DFT results

| Formula | Space group | Functional | g(EF) [per eV per atom] |
|---|---|---|---|
| tetragonal Rh3CoSc4 | P4/mmm | r2SCAN meta-GGA | 0.29 |